Computed values

Formula; Space group; Theory; Remark; Result
BiYLaI2; P3m1, #156; r2SCAN+rVV10; -; "cell volume V 188.0 Å³; number of atoms in the cell 5; volume per atom 37.59 Å³"
InWO4; P2/c; r2SCAN meta-GGA; -; conventional cell volume (12 atoms) 144.5 Å³
PbSnCd2PSb3; P1, #1; TM; -; "cell volume V 258.8 Å³; number of atoms in the cell 8"
InBP2; P3m1, #156; r2SCAN meta-GGA; -; "cell volume V 145.2 Å³; number of atoms in the cell 8"
Ga5AgS4Se4; P-42m, #111; DFT (PBEsol); -; "unit cell volume 318.1 Å³; number of formula units Z 1"
ZnAg2La4Mg; R-3m, #166; r2SCAN meta-GGA; -; "conventional cell volume (hexagonal axes) 679.8 Å³; number of formula units Z 3; volume per atom 28.33 Å³"
Cd4SSe3; P4/mmm, #123; DFT (PBEsol); -; unit-cell volume (8 atoms) 174.3 Å³
SrSi; Pnma; r2SCAN meta-GGA; -; "cell volume V 220.6 Å³; number of formula units Z 4; volume per atom 27.57 Å³"
Th3Si2; P4/mbm; SevenNet-0 (machine-learned potential); -; conventional cell volume (10 atoms) 256.1 Å³
LaSb2O4I; P4/mmm, #123; r2SCAN+rVV10; -; cell volume V (Z = 1) 145.2 Å³
tetradymite-type Sb2SeTe2; R-3m; DFT-LDA; -; "unit cell volume (hexagonal axes) 433.2 Å³; number of atoms in the cell 15"
barium aluminum niobate; Fm-3m, #225; vdW-DF3-opt1; -; "cell volume V (40 atoms) 505.3 Å³; volume per atom 12.63 Å³"
La6GeTe3S2; C2/m, #12; r2SCAN meta-GGA; -; cell volume (24 atoms) 738.2 Å³
Tb7FeI12; R-3; r2SCAN+rVV10; -; volume of the unit cell (hexagonal axes, 60 atoms) 2185 Å³
Li11Mg2Ga5Al6O24; C2/m; r2SCAN0; -; "unit-cell volume 793.9 Å³; number of atoms in the cell 96; volume per atom 8.270 Å³"
TiVRu2Si4; P4/mmm; r2SCAN meta-GGA; -; "conventional cell volume 103.7 Å³; number of formula units Z 1"
RbCN; Pmmn; DFT (PBEsol); -; cell volume V (Z = 2) 153.8 Å³
Ni2Co2Cr; C2/m, #12; DFT (PBEsol); doubtful; "unit cell volume (Z = 2) 104.0 Å³; volume per atom 10.40 Å³"
Lu2NS; R3m, #160; PET-OMat-S (machine-learned potential); -; "cell volume V (hexagonal axes) 198.8 Å³; number of atoms in the cell 12"
GeS; P21/m; r2SCAN+D3(BJ); -; "cell volume V 95.89 Å³; number of formula units Z 2"
MoNb2; P4/mmm, #123; HSE03; -; "volume of the unit cell 101.4 Å³; number of formula units Z 2"
HgCdSSe; P3m1, #156; PET-OMat-S (machine-learned potential); -; "unit-cell volume 113.8 Å³; number of atoms in the cell 4; volume per atom 28.46 Å³"
hcp Ir; P63/mmc; GFN1-xTB (tight binding); -; "conventional cell volume 30.84 Å³; number of atoms in the cell 2"
Nb2Ta3V2C7; R3m, #160; PET-OMAD-S (machine-learned potential); -; conventional cell volume (hexagonal axes, 42 atoms) 435.0 Å³